First-principles data

Formula  Symmetry  Method  Average volume per atom [Å³ per atom]
ZnIn2Te4 (zinc indium telluride)  I-4, no. 82  r²SCAN+rVV10  33.4
AlCr3Mg2S8  R-3m, no. 166  DFT-r2SCAN  18.8